| compound | symmetry | case | theory | remark | thermopower S with 1e+18 carriers/cm³ at 300 K [μV K⁻¹] | thermopower S with 1e+19 carriers/cm³ at 300 K [μV K⁻¹] | thermopower S with 1e+20 carriers/cm³ at 300 K [μV K⁻¹] | thermopower S with 1e+21 carriers/cm³ at 300 K [μV K⁻¹] |
|---|---|---|---|---|---|---|---|---|
| Ag3ZrF7 | Cm, no. 8 | hole carriers | r²SCAN + SOC | The holes are so heavy that they may hop rather than move in bands, which the calculation assumes | 798 | 600 | 402 | 204 |